{"formula": "CoCuPd8", "sg": "Cmmm", "xc": "PBEsol+SOC", "N(E) within ~0.2 eV of EF [states/eV per atom]": 1.584, "max. atomic spin moment ms [μ_B]": 2.111, "max. abs. orbital moment on a single atom [μ_B]": 0.160}